Simulation summary

[r²SCAN+SOC] orthorhombic In₂Cd₂Zn₃S₈ in F222, No. 22, -2.4% (001) biaxial strain: mean atomic volume = 22.7 Å3/atom
[MACE-MPA-0 (machine-learned potential)] rhombohedral Ir₆Ta₇ in R-3m, No. 166, tungsten at the tantalum position (15-fold site), substituted fraction x = 1/28: ΔE_sub = 0.82 eV
[r²SCAN+SOC] monoclinic YAgCsBr₅ in C2/c, No. 15: r²SCAN energy gap with spin-orbit interaction = 3.30 eV
[r²SCAN+rVV10 with HSE06 band edges] P4/mcc TaTe4(100) on P21/c ZrO2(11-1) (remark: this method failed a lab check: a barrier's change between two metals on one substrate): Φ_Bn = 2.74 eV, Φ_Bp = 2.47 eV
[r²SCAN] tetragonal MgBa₃ in P4/mmm, No. 123: CIELAB lightness = 75, CIELAB a* = 4, b* = 4, CIE 1976 a,b chroma = 6
[revPBE] hexagonal Mn₂Nb in P6₃/mmc, No. 194 (remark: in its own antiferromagnetic order): net magnetization = 0.00 Bohr magnetons per atom
[r²SCAN+rVV10 with HSE06 band edges] orthorhombic CdMg₂SeS₂ in Cmc2₁, No. 36, vacancy on the sulfur sublattice (remark: further charges may be stable): zero-phonon line energy E_ZPL for capture of a hole by the defect with charge +1 = 1.86 eV, relaxation energy E_rel (hole capture, initial charge +1) = 1.18 eV, average vibrational quantum for hole capture by a center of charge +1 = 18 meV, lower bound to the Huang-Rhys S factor for hole capture at a centre in charge state +1 = 64.3, classical hole capture barrier from the configuration coordinate diagram (initial charge +1) = 0.10 eV, emission peak energy for radiative hole capture in charge state +1 = 0.69 eV
[r²SCAN] orthorhombic Sn₂Mg₅Ge₂ in Cmce, No. 64: plasma frequency = 4.24 eV, rms Fermi velocity ⟨v_F²⟩^(1/2) = 9.01 ×10⁵ m/s, resistivity–mean free path product (ρλ) = 26.8 ×10⁻¹⁶ Ω m², minimum plasma frequency = 0.96 eV, largest principal plasma frequency = 5.34 eV, ρ × λ (best axis) = 17.6 ×10⁻¹⁶ Ω m²
[r²SCAN] tetragonal Au₃AgSr₂As₄ in P-4m2, No. 115: plasma frequency = 3.76 eV, rms Fermi velocity ⟨v_F²⟩^(1/2) = 5.80 ×10⁵ m/s, resistivity–mean free path product (ρλ) = 21.9 ×10⁻¹⁶ Ω m², minimum plasma frequency = 2.39 eV, largest principal plasma frequency = 4.29 eV, ρ × λ (best axis) = 17.5 ×10⁻¹⁶ Ω m²
[r²SCAN] rhombohedral Al₄B₉ in R-3m, No. 166: mean atomic volume = 8.6 Å3/atom
[r²SCAN] hexagonal Rh₆YbAs₄ in P-6m2, No. 187: bulk modulus B = 190 GPa
[HSE] Y4N2S3 in Pnnm, Cl on S's site, site 4g at 0.3 0.8 0 (remark: further charges may be stable): (+1/0) charge transition level above the VBM = 2.07 eV, (+1/0) charge transition level below the CBM = 0.05 eV
[MACE-MPA-0 (machine-learned potential)] rhombohedral Hg₃ZnS₄ in R3m, No. 160: lowest optical-branch frequency at the BZ center (negative for an imaginary mode) = 22.51 cm-1
[PBEsol+DMFT at 600 K] monoclinic NbRuO₄ in C2/m, No. 12, double counting: following, bands: pbesol, kelvin: 600: magnetic-ion share of the DMFT DOS at the gap edge where that share is smaller (0 if gapless or if a wide band sets the gap) = 0.00 %
[r²SCAN+rVV10] orthorhombic AgRb₂BrCl₃ in Amm2, No. 38: net magnetization = 0.00 Bohr magnetons per atom
[HSE] rhombohedral CoTl₃Rb₃Br₈ in R-3m, No. 166: calculated E_g^dir = 3.49 eV, calculated band-gap energy (incl. SOC) = 3.42 eV
[LDA] tetragonal LaSi₂NbO₈ in I-4m2, No. 119, cell parameters taken from YSi₂NbO₈: calculated minimum direct energy gap = 2.514 eV
[r²SCAN] monoclinic Co₂ZrSc₂ in C2/c, No. 15: net magnetization = 0.00 Bohr magnetons per atom
[r²SCAN+SOC] C32H28Ag2F2N2O4 in P-1: r²SCAN energy gap with spin-orbit interaction = 2.41 eV
[r²SCAN] Y4B in Pmmn: mean atomic volume = 27.4 Å3/atom
[optB88-vdW] tetragonal Sn₂Mn in I4/mcm, No. 140: cell parameter a = 6.668 Å, unit-cell edge length c = 5.441 Å [observed: a = 6.66 Å (tI12)]
[r²SCAN] tetragonal Ga₃Pt₄TiSr₂ in P-4m2, No. 115: DOS at the Fermi level (SOC included) = 0.51 per eV per atom
[r²SCAN] U2RuPt3Si4 in P-4m2: average atomic basin volume of uranium from Bader analysis = 19.9 Å^3, average atomic basin volume of ruthenium from Bader analysis = 18.3 Å^3, average atomic basin volume of platinum from Bader analysis = 22.8 Å^3, average atomic basin volume of silicon from Bader analysis = 11.2 Å^3
[PET-MAD-S 1.6 (machine-learned potential)] D022 Pd₃Nb, applied [110]–[001] shear of +1.8%: lowest optical-branch frequency at the BZ center (negative for an imaginary mode) = 144.5 cm-1